cesium gallium chloride (CsGaCl₄) [Pnma]; r2SCAN+rVV10; stiffness matrix element C11 20.3 GPa; stiffness matrix element C12 11.6 GPa; stiffness matrix element C13 9.4 GPa; stiffness matrix element C22 23.7 GPa; stiffness matrix element C23 7.5 GPa; stiffness matrix element C33 19.9 GPa
Li2TaNbO6 [R3], interstitial H; HSE06; 0–0 transition energy for hole capture starting from charge state 0 4.31 eV; Franck–Condon relaxation energy on hole trapping by the 0 charge state 1.00 eV; average phonon energy ⟨ħω⟩ for hole trapping at a defect of charge 0 90 meV; lower bound on the electron–phonon coupling strength (Huang–Rhys S) for hole capture at defect charge 0 11.1; classical activation energy for non-radiative capture of a hole by the defect with charge 0 2.73 eV; luminescence band maximum for radiative capture of a hole by the defect with charge 0 3.31 eV
SrLa2S2F4 [I4/mmm]; r2SCAN (remark: without LO-TO splitting); highest-frequency Γ mode without LO–TO splitting 380 1/cm
magnesium manganese ruthenium carbide (MgMnRu₂C) [P4/mmm]; r2SCAN; log-log slope of magnetic moment versus volume 1.29; B 182 GPa
YRu2Ge3 [Cmcm]; r2SCAN; volume-normalised absorption cross-section of a small spherical particle in water over 400–700 nm 13 μm²/μm³; volume-normalised absorption cross-section of a small spherical particle in water over 700–1350 nm 5.9 μm²/μm³
HfRh2Au [P4/mmm]; r2SCAN; plasma energy 4.22 eV; √⟨v_F²⟩ 4.05 ×10⁵ m/s; product of resistivity and mean free path 12.7 ×10⁻¹⁶ Ω m²; ħω_p,min 3.88 eV; maximum plasma energy ħω_p 4.39 eV; resistivity–mean free path product along the best axis 11.4 ×10⁻¹⁶ Ω m²
HfMnCu₃Zn intermetallic [R3m]; vdW-DF2 (remark: not the ground state); magnetization M 0.42 μ_B/atom
HfMnAl₂ intermetallic [Cmcm]; r2SCAN; average Bader volume of Hf 16.0 Å3; average Bader volume of Mn 21.2 Å3; average Bader volume of Al 14.5 Å3
BaGaAl intermetallic [P4/nmm]; r2SCAN; interband contribution to ε2 at 0.5 eV 15; interband contribution to ε2 at 0.75 eV 14; interband contribution to ε2 at 1 eV 19; interband contribution to ε2 at 1.25 eV 22; interband contribution to ε2 at 1.5 eV 25; interband contribution to ε2 at 2 eV 26
HfZr5C5 [C2/m], (101) surface; r2SCAN; workfunction 3.52 eV
zirconium phosphide (ZrP₂) [P4/nmm]; r2SCAN; volume-normalised absorption cross-section of a small spherical particle in water over 400–700 nm 11 μm²/μm³; volume-normalised absorption cross-section of a small spherical particle in water over 700–1350 nm 5.2 μm²/μm³
BaAgGa₃ intermetallic [I4̄m2], on the lattice of BaMgGa3; PBEsol; lowest Γ-point phonon frequency excluding acoustic modes (imaginary reported as negative) 50.30 1/cm
tetragonal NbPd₃(001)/L-Mg₂NF(001) junction; r2SCAN+rVV10 (remark: this method failed a lab check: work of separation); W_sep 1.81 J m⁻²
lithium yttrium osmium oxide (Li₄YOsO₆) [C2]; r2SCAN; occupation n_4d per Y atom 1.3; VBM-referenced center of mass of the occupied Y 4d partial DOS -3.99 eV; occupation n_5d per Os atom 5.3; VBM-referenced center of mass of the occupied Os 5d partial DOS -4.29 eV; occupation n_2p per O atom 5.1; VBM-referenced center of mass of the occupied O 2p partial DOS -3.30 eV
VI3 [C2/c]; HSE06; maximum absolute local magnetic moment on V (atomic-sphere integration) 1.93 μB
Ba₃Te₂Se [P3̄m1], holes; r2SCAN+SOC; Seebeck coefficient at 600 K and a carrier concentration of 1e+18 cm⁻³ 577 μV K⁻¹; Seebeck coefficient at 600 K and a carrier concentration of 1e+19 cm⁻³ 381 μV K⁻¹; Seebeck coefficient at 600 K and a carrier concentration of 1e+20 cm⁻³ 203 μV K⁻¹; Seebeck coefficient at 600 K and a carrier concentration of 1e+21 cm⁻³ 86 μV K⁻¹